Crystal, Symmetry, Functional, Result
Cd3STe2, Imm2, HSE06, cell volume V (12 atoms) 380.7 Å³
W2MoSe4Te2, P3m1, HSE06+D3, unit cell volume 201.0 Å³; number of atoms in the cell 9; volume per atom 22.33 Å³
Ti2CrSi2, P4/mbm, SG4, volume of the conventional unit cell (Z = 2) 138.0 Å³
AlO4ScZn, Imma, MACE-MPA-0+D3(BJ) (machine-learned potential), unit-cell volume 302.8 Å³; number of formula units Z 4
B2 NbRu, -, WC, unit cell volume (2 atoms) 31.13 Å³
NiO4SnZn, Imma, PBE+U, volume of the conventional unit cell 331.2 Å³; number of atoms in the cell 28
Ba2FeHfO6, Fm-3m, r2SCAN, unit cell volume 533.0 Å³; number of atoms in the cell 40
indium monobismuthide, P4/nmm, r2SCAN, unit-cell volume 126.1 Å³; number of formula units Z 2; volume per atom 31.52 Å³
Al2Au4MgMn, R-3m, r2SCAN, cell volume V (hexagonal axes) 392.9 Å³; number of atoms in the cell 24
ordered MgS0.5Te0.5, P3m1, LDA, unit cell volume 109.5 Å³; number of atoms in the cell 4
AgCaTe3Y, P2_1/m, r2SCAN+rVV10, unit-cell volume (12 atoms) 356.8 Å³; volume per atom 29.73 Å³
wurtzite indium(III) antimonide, P6_3mc, TPSS, volume of the conventional unit cell 143.5 Å³; number of formula units Z 2; volume per atom 35.87 Å³